First-principles data

formula & symmetry & functional & vibrational free energy (50 K) [meV/atom] & vibrational free energy (100 K) [meV/atom] & vibrational free energy (200 K) [meV/atom] & vibrational free energy (298 K) [meV/atom] & vibrational free energy (600 K) [meV/atom] & vibrational free energy (1000 K) [meV/atom] \\
\hline
CaAg2F6 & P-1 & r2SCAN+rVV10 & 43 & 41 & 27 & 4 & -109 & -316 \\
W2N & P63/mmc & r2SCAN & 53 & 51 & 38 & 17 & -86 & -280 \\
HoCoGe & Pnma & r2SCAN & 27 & 23 & 3 & -29 & -170 & -416 \\
NiCr2O4 & Ima2 & r2SCAN+U & 75 & 74 & 68 & 55 & -17 & -168 \\
Sc2HfS5 & Cmcm & r2SCAN & 39 & 36 & 19 & -7 & -129 & -349 \\
Na2Ba2B10O17(OH)2 & C2 & r2SCAN & 124 & 123 & 117 & 106 & 46 & -80 \\
ordered In0.75Al0.25Sb & P-43m & r2SCAN+rVV10 & 24 & 18 & -8 & -45 & -203 & -471 \\
benitoite-type TlGe3TaO9 & - & r2SCAN & 70 & 67 & 54 & 33 & -64 & -248 \\
orthorhombic perovskite CaZrO3 & - & r2SCAN & 60 & 59 & 50 & 33 & -57 & -233 \\
Cs3(HSeO4)(SeO4) & P2_1/m & r2SCAN & 74 & 70 & 51 & 25 & -91 & -297 \\
ordered BaSe0.8S0.2 & Immm & r2SCAN+rVV10 & 18 & 11 & -17 & -57 & -225 & -507 \\
KV(SO4)2 & R-3 & r2SCAN+U & 91 & 89 & 80 & 64 & -15 & -171 \\
Ni2PdTiO6 & R3 & r2SCAN+U & 69 & 68 & 61 & 47 & -31 & -190 \\
TlAgI2 & I4/mcm & r2SCAN+rVV10 & 8 & -6 & -49 & -104 & -318 & -662 \\
La3AlO & Pm-3m & r2SCAN+rVV10 & 29 & 24 & 2 & -31 & -176 & -426 \\
BaY2O4 & Fd-3m & r2SCAN & 52 & 50 & 38 & 17 & -84 & -276 \\
BaSi2As2 & P4_2mc & r2SCAN+rVV10 & 37 & 33 & 15 & -14 & -143 & -373 \\
Cu2ZnSnSe3S & P1 & r2SCAN & 28 & 23 & 1 & -32 & -176 & -426 \\
CaRu2O6 & Pnma & r2SCAN & 68 & 67 & 60 & 46 & -34 & -195 \\
PdAu2F8 & P2_1/c & r2SCAN & 49 & 46 & 30 & 6 & -108 & -316 \\
LaMnOSe2 & C2/m & r2SCAN & 33 & 29 & 10 & -19 & -152 & -387 \\
LiMg2ReN4 & Pmn2_1 & r2SCAN & 79 & 78 & 71 & 58 & -17 & -169 \\
LaMgAuP2 & P3m1 & r2SCAN & 32 & 27 & 7 & -24 & -161 & -403 \\
InAlVF6 & P312 & r2SCAN+U & 53 & 50 & 36 & 13 & -94 & -294 \\
TaCrP & Pnma & r2SCAN & 47 & 45 & 33 & 12 & -93 & -290 \\
Na2Mg2P3O9N & P213 & r2SCAN & 90 & 89 & 82 & 69 & -4 & -152 \\
Sr4NF5 & Immm & r2SCAN & 38 & 35 & 20 & -5 & -125 & -343 \\
Mg2GeSe4 & Pnma & r2SCAN & 31 & 27 & 7 & -23 & -159 & -399 \\
Ga2TeS2 & I4_1md & r2SCAN+rVV10 & 36 & 32 & 12 & -17 & -148 & -381 \\
CaFeO2 & P-421m & r2SCAN+U & 55 & 54 & 44 & 26 & -68 & -250 \\
Gd2OSe2 & Pnma & r2SCAN & 32 & 28 & 8 & -23 & -161 & -401 \\
Mg3Si9B36C & R3m & r2SCAN & 113 & 113 & 109 & 102 & 53 & -61 \\